Simulation summary

## hexagonal Zn6Cu3La2 (P-62m)
r²SCAN results
lanthanum 5d density of states at the Fermi energy per eV per lanthanum atom: 1.26
lanthanum 4f density of states at the Fermi energy per eV per lanthanum atom: 0.12
copper 3d density of states at the Fermi energy per eV per copper atom: 0.093
zinc 3d density of states at the Fermi energy per eV per zinc atom: 0.009

## trigonal Ba2TeCl2 (P-3m1)
diffusion Monte Carlo on cohesion (with LDA's fixed nodes, against r2SCAN) results
diffusion Monte Carlo correction to the cohesive energy: 0.07 eV per atom

## rhombohedral InLaSe2 (R-3m)
PBEsol results
volumetric mass density: 5.643 g/cm3
⟨dNN⟩: 3.057 angstrom
lattice parameter along the a axis: 4.310 angstrom
lattice parameter c: 22.59 angstrom
mean La-site bond distance (CN = 6): 2.988 angstrom

## In3GaO6 (Ia-3), Sm on In's site, in the growth that favours it most
r2SCAN with HSE06 band edges results
charge-state 0 formation energy (EF at the VB maximum): 1.33 eV

## triclinic NbLi4KO5 (P-1), Nb_Li, site 2i at 0.39 0.66 0.11
r2SCAN with HSE06 band edges results
remark: further charges may be stable
number of unpaired electrons per defect of charge +4: 0.00
number of unpaired electrons per defect of charge +3: 1
number of unpaired electrons per defect of charge +1: 1
number of unpaired electrons per defect of charge -2: 2

## monoclinic PdPrKO3 (C2/m)
r²SCAN results
remark: 4f levels left out
convex hull distance ΔE_hull: 0.0 meV atom⁻¹
volumetric mass density: 5.85 g/cm3

## tetragonal Cu3MnZr4 (P4/mmm)
r²SCAN results
interband contribution to ε2 at 0.5 eV: 76
interband contribution to ε2 at 0.75 eV: 56
interband contribution to ε2 at 1 eV: 34
interband contribution to ε2 at 1.25 eV: 22
interband contribution to ε2 at 1.5 eV: 17
interband contribution to ε2 at 2 eV: 14

## orthorhombic Au2Rb6S (Pnnm)
r²SCAN results
DOS at the Fermi level (SOC included): 0.28 per eV per atom

## tetragonal CoMnCaC2 (I-4m2)
r2SCAN + SOC results
MAE density: 0.75 MJ/m³
magnetic anisotropy energy (MAE): 0.28 meV per magnetic atom

## tetragonal Nb2CuSb3 (P-4m2)
AM05 results
density of states within about 0.2 eV of the Fermi energy: 0.592 states/eV per atom

## CsKPtS2 (Imm2)
r2SCAN+rVV10 results
formation energy from the elements: -1.1 eV per atom

## monoclinic C14H13N3O6 (P21)
r2SCAN+rVV10 results
number of electrons in occupied 2p states per N atom: 2.6
N 2p-band center vs. VBM (occupied states): -7.39 eV

## trigonal IrRbSe2 (P-3m1)
HSE06 results
theoretical band gap: 2.0 eV

## triclinic W3CrLi4O12 (P1)
r2SCAN+U shifted to the HSE06 gap results
refractive index at 589 nm in a direction 32° from the b axis: 2.11
refractive index at 589 nm for light polarized at 31° to a: 2.22
refractive index nc at 589 nm: 2.57

## tetragonal SnGeAsTe (P4/mmm)
r2SCAN+rVV10 results
total magnetic moment per atom: 0.0 μ_B/atom

## hexagonal LuCaNaH6 (P-6)
Hartree-Fock results
frequency of the lowest Γ-point optical mode (negative values denote imaginary frequencies): -26.80 cm⁻¹

## tetragonal IrCa2Si2 (P4/mbm), Mössbauer signal from 193Ir nuclei
r²SCAN results
isomer shift (IS) at the Ir site relative to Ir metal: 0.17 mm/s

## monoclinic RbAuSe2O8 (C2/m), at 300 K
r²SCAN results
size of cubic forces relative to harmonic forces in per cent for classical thermal motion: 16

## Ba3Ag4Bi4 (Immm)
r2SCAN+rVV10 results
real part ε1 of the complex permittivity for 633 nm light: 16
optical dielectric constant (imaginary part, 633 nm): 19

## orthorhombic CoYSi2 (Cmcm), (100)-oriented surface, no spin
r²SCAN results
WF: 4.2 eV

## tetragonal BiY2O2 (I4/mmm)
revTPSS results
remark: doubtful: it includes the strain energy of another functional's geometry
formation energy from the elements: -2.8 eV per atom

## trigonal Cr2NaRb3Cl9 (P-3m1)
r2SCAN+U+rVV10 results
theoretical minimum direct band gap: 0.27 eV

## Nb2Ni5Cu (Pm), (012) surface, no spin
r²SCAN results
specific surface energy: 2.5 J m-2

## La0.5Bi0.5ScO3/KTa0.75Nb0.25O3 on La0.5Bi0.5ScO3(001)
a dielectric-dependent hybrid + SOC results
valence band offset (La0.5Bi0.5ScO3 relative to KTa0.75Nb0.25O3): 0.696 eV
theoretical Eg(La0.5Bi0.5ScO3): 3.841 eV
theoretical Eg(KTa0.75Nb0.25O3): 3.347 eV

## cubic Ta2Lu2O7 (Fd-3m), (100)-oriented surface, terminated by 5 O, with O beneath
r²SCAN results
WF: 4.6 eV

## BaAs2P (C2/m), holes
HSE06 + SOC results
peak τ-scaled power factor σS²/τ at 300 K: 5.5 ×10¹⁰ W/(m K² s)
peak τ-scaled power factor σS²/τ at 600 K: 14 ×10¹⁰ W/(m K² s)
peak τ-scaled power factor σS²/τ at 900 K: 23 ×10¹⁰ W/(m K² s)

## tetragonal Al7Y12Ge (I4/mcm)
r²SCAN results
B0: 62 GPa

## monoclinic Ru2Bi5O12 (C2/m)
r²SCAN results
number of electrons in occupied 6s states per Bi atom: 1.8
Bi 6s-band center vs. VBM (occupied states): -8.82 eV
number of electrons in occupied 6p states per Bi atom: 1.2
Bi 6p-band center vs. VBM (occupied states): -4.45 eV
number of electrons in occupied 4d states per Ru atom: 5.8
Ru 4d-band center vs. VBM (occupied states): -3.76 eV

## orthorhombic MgTl2RbF5 (Immm)
r²SCAN results
main component Vzz of the EFG tensor at Mg: -0.122 ×10²¹ V/m²
asymmetry parameter of the electric field gradient at Mg: 0.93
Mg quadrupolar coupling magnitude: 0.585 MHz
position of the highest-frequency peak in the magnesium NQR spectrum: 0.157 MHz

## Mg6SeS5 (C2/m), at 600 K
r²SCAN results
a-axis phonon thermal conductivity κph: 3.3 W/mK
lattice contribution to the b-axis thermal conductivity: 3.2 W/mK
κ_lat (c axis): 3.3 W/mK

## tetragonal Fe4ScSi2 (P42/mnm)
r²SCAN results
density of states within about 0.4 eV of the Fermi energy: 0.745 states/eV per atom
spin polarization near the Fermi level: -14.69 %
highest spin moment of any atom: 1.926 μB

## Na4BiPu3S8 (R-3m), at 300 K
r²SCAN results
median free path of the heat carriers: 22 nm
median heat-carrier speed: 1.9 km/s
κ-weighted median phonon relaxation time: 11 ps